Task: estimate the r2SCAN + SOC result for electrons in Li4NH (I41/a).
Answer: S (600 K, doping 1e+18 cm⁻³) -512 μV K⁻¹, S (600 K, doping 1e+19 cm⁻³) -317 μV K⁻¹, S (600 K, doping 1e+20 cm⁻³) -155 μV K⁻¹ and S (600 K, doping 1e+21 cm⁻³) -122 μV K⁻¹

Q: What does r2SCAN+U give for francium rubidium cobalt fluoride (Fr2RbCoF6) (Immm, #71)?
A: The abs(m_spin) on Co (SOC) is 3.16 Bohr magnetons.

Q: What does HSE06 + SOC give for valence-band holes in Ca2NI (P6_3/mmc, #194)?
A: The S (600 K, doping 1e+18 cm⁻³) is 572 μV K⁻¹, the S (600 K, doping 1e+19 cm⁻³) is 377 μV K⁻¹, the S (600 K, doping 1e+20 cm⁻³) is 209 μV K⁻¹ and the S (600 K, doping 1e+21 cm⁻³) is 129 μV K⁻¹.

Task: estimate the HSE06 result for CaVNO2 (I4/mcm, #140) (cell parameters taken from CaTaNO2) (remark: doubtful).
Answer: theoretical energy gap 0.4 eV

Task: estimate the HSE06 result for the (110) surface plane of Y2RuCo intermetallic (Fm-3m, #225) (slab thickness = 9.4 Å) (remark: doubtful: it includes the strain energy of another functional's geometry).
Answer: E_surf 0.7 J/m²

Task: estimate the r2SCAN with HSE06 band edges result for a Bi vacancy defect in bismuth indium sulfide (Bi2In4S9) (P-3c1, #165) (remark: further charges may be stable).
Answer: (3+/+) CTL above the VBM 0.28 eV, (3+/+) CTL below the CBM 1.67 eV, (+/-) CTL above the VBM 0.79 eV, (+/-) CTL below the CBM 1.16 eV, (-/3-) CTL above the VBM 0.87 eV and (-/3-) CTL below the CBM 1.08 eV

Task: estimate the r2SCAN result for Sr2Zn7In intermetallic (P-4m2, #115).
Answer: spectral width of the hyperbolic regime 0.00 eV and mean imaginary part of the interband dielectric function from 800 to 2500 nm 32

Task: estimate the r2SCAN result for rubidium yttrium scandium selenide (Rb2YScSe4) (P2/m, #10) (+2.4% [001] uniaxial strain, lateral dimensions fixed).
Answer: lowest optical-branch frequency at the BZ center (negative for an imaginary mode) 58.21 1/cm, average ε∞ 5.243 and zero-frequency electronic refractive index (directional average) 2.290